ordered Ga0.5Al0.5BN2 (Amm2, #38) / DFT (r2SCAN) / calculated band gap 3.7 eV
CuPtNb (P-6m2, #187) / DFT (r2SCAN) / 400–700 nm absorption cross section per volume of a sphere in water in the small-particle limit 10 μm²/μm³ / 700–1350 nm absorption cross section per volume of a sphere in water in the small-particle limit 5.3 μm²/μm³
Ba2PdIn3 (Cm) / DFT (r2SCAN) / ħω_p (intraband, unscreened) 2.62 eV / lowest unscreened intraband plasma energy over electric-field directions 1.73 eV / lowest-energy plasmon 9.90 eV / −ε1/ε2 at 633 nm 0.18 / solar absorptance at zero transmittance 43 % / T_vis of a 10 nm film 32 %
AgLi2As (P63/mmc, #194) / hybrid DFT (HSE06) (remark: without LO-TO splitting) / ω_max(Γ) 446 1/cm
Cu2Pd4MnTe (R-3m, #166) / DFT (r2SCAN) / density of states at the Fermi energy including spin-orbit interaction 0.35 per eV per atom
AgYSe2 (P-421m, #113) / HSE06 with spin–orbit coupling / intrinsic charge-carrier density (ni, 900 K) 3.7e+14 per cm³
MgTe0.3125Se0.6875/InAs (substrate: InAs(110)) / HSE06 with spin–orbit coupling (remark: this method failed a lab check: barrier for electrons) / band offset CBM(InAs) − CBM(MgSe0.6875Te0.3125) -1.366 eV
SrLaMnTiO6 (P1) / r²SCAN+U / effective hole mass at 9 degrees from the direction perpendicular to the a–c plane 1.6 m_0 / m*h (21° off [11−1]) 1.7 m_0 / m*h (11° off [111]) 2.4 m_0
HgZnTe2 (P-4m2) / HSE06 with spin–orbit coupling / Seebeck coefficient along a at zero doping and T = 600 K -426 μV K⁻¹ / Seebeck coefficient along a at zero doping and T = 900 K -288 μV K⁻¹ / undoped c-axis Seebeck coefficient at 600 K -426 μV K⁻¹ / undoped c-axis Seebeck coefficient at 900 K -276 μV K⁻¹
ScPd3Cs2F12 (R-3m, #166) / DFT (r2SCAN) / cesium 5p occupation number per atom 6.0 / centroid of the occupied Cs 5p PDOS (EF = 0) -7.40 eV / palladium 4d occupation number per atom 8.1 / centroid of the occupied Pd 4d PDOS (EF = 0) -2.67 eV / scandium 3d occupation number per atom 1.0 / centroid of the occupied Sc 3d PDOS (EF = 0) -4.99 eV
ordered Sc0.25In0.25Al0.5N (P-4m2, #115), biaxially strained by -1.2% in the (100) plane / DFT-PBEsol / energy relative to the unstrained structure 3.841 meV atom⁻¹ / mean biaxial stress (tension positive) -3.959 GPa
Mg2Sc3 (P4/mmm, #123) / DFT (r2SCAN) / absorptive part of the interband relative permittivity at 0.5 eV 59 / absorptive part of the interband relative permittivity at 0.75 eV 32 / absorptive part of the interband relative permittivity at 1 eV 23 / absorptive part of the interband relative permittivity at 1.25 eV 20 / absorptive part of the interband relative permittivity at 1.5 eV 17 / absorptive part of the interband relative permittivity at 2 eV 18